Formula  Symmetry  System  Method  Result
ZrTiIr  Imma  -0.5% biaxial strain parallel to (001)  DFT-r2SCAN  first-shell Ir bond distance (max.) 3.151 angstrom; out-of-plane strain normal to (001) 0.500 %
IrSn4  Ccce  -  DFT-r2SCAN  first-shell Ir bond distance (max.) 2.765 angstrom